Cd0.75Pb0.25Se (#186), random alloy | r²SCAN+rVV10 (remark: The cell didn't keep the structure that is given, since its atoms moved up to 1.0 Å from their sites, so its values are those of a distorted form) | mixing energy 44.1 meV/atom | interaction parameter 0.470 eV per shared site | density 6.01 g/cm³ | volume above Vegard's law -1.7 %
KP6 (#221) | GGA-PBEsol (remark: doubtful) | density of states within about 0.2 eV of the Fermi level 0.374 states/eV per atom
Ir3PtGa4 (#123) | LDA | density of states within about 0.2 eV of the Fermi level 0.247 states/eV per atom
BaAgCu2F8 (#82) | r²SCAN | formation energy -2.23 eV/atom
Rb2Ge2S5 (C2/c), neutral S vacancy | r²SCAN+rVV10 | change of the net moment by a vacancy 0.00 μB
CsNdCdTe3 (#63) | r²SCAN+rVV10 | rms displacement at 298 K (Cd, a) 0.130 Å | rms displacement at 298 K (Cd, b) 0.156 Å | rms displacement at 298 K (Cd, c) 0.122 Å | rms displacement at 298 K (Te, a) 0.116 Å | rms displacement at 298 K (Te, b) 0.130 Å | rms displacement at 298 K (Te, c) 0.121 Å
KCl(100)/MgO(100) | r²SCAN+rVV10 | work of separation 0.283 J/m² | shortest distance across 2.93 Å | interface dipole -0.574 eV
Sc8AsSe4S3 (#166) | r²SCAN | unscreened plasma energy of free electrons 3.65 eV | least unscreened plasma energy over polarisations 2.88 eV | lowest plasmon 18.75 eV | plasmonic quality −ε1/ε2 at 633 nm 0.71 | sunlight absorbed by an opaque piece 47 % | daylight through a 10 nm film 69 %
TiOsFeAl (F-43m), +3.6% biaxial strain in the (001) plane, other dimensions held | LDA | net magnetic moment 0.20 μB/atom
Pd2Cu5Au5 (C2/m) | r²SCAN | unscreened plasma energy of free electrons 6.45 eV | least unscreened plasma energy over polarisations 5.63 eV | plasmonic quality −ε1/ε2 at 633 nm 0.78 | sunlight absorbed by an opaque piece 28 % | daylight through a 10 nm film 33 % | width of hyperbolic range 0.00 eV
Zr4PtGa3 (Pmm2) | r²SCAN | volume 19.3 Å³/atom
ZrPd2Bi (P4/mmm) | r²SCAN | nearest neighbours (Pd–Pd) 2.71 Å | nearest neighbours (Zr–Pd) 2.87 Å | nearest neighbours (Pd–Bi) 3.07 Å